Simulation summary

Al1 Ti2 (Cmcm, no. 63); r2SCAN; plasma frequency 2.05 eV; rms band velocity at the Fermi level 2.14 ×10⁵ m/s; resistivity–mean free path product (ρλ) 27.5 ×10⁻¹⁶ Ω m²; lowest Drude plasma frequency 1.79 eV; largest principal value of ω_p 2.35 eV; figure of merit ρλ along the optimal transport axis 22.1 ×10⁻¹⁶ Ω m²
Gd3 Ir1 (Pnma, no. 62); r2SCAN; plasma frequency 1.75 eV; rms band velocity at the Fermi level 2.17 ×10⁵ m/s; resistivity–mean free path product (ρλ) 37.5 ×10⁻¹⁶ Ω m²; lowest Drude plasma frequency 1.69 eV; largest principal value of ω_p 1.86 eV; figure of merit ρλ along the optimal transport axis 32.4 ×10⁻¹⁶ Ω m²